DFT results

crystal & symmetry & functional & result \\
\hline
ordered Hf$_{0.5}$Ti$_{0.5}$Si$_{0.5}$Ge$_{0.5}$ & Pmmm & PET-OMAD-S (machine-learned potential) & cell volume (4 atoms) 65.38 Å³ \\
TaTiSi$_2$As$_2$ & P4mm & r²SCAN & cell volume 95.15 Å³; number of formula units Z 1; volume per atom 15.86 Å³ \\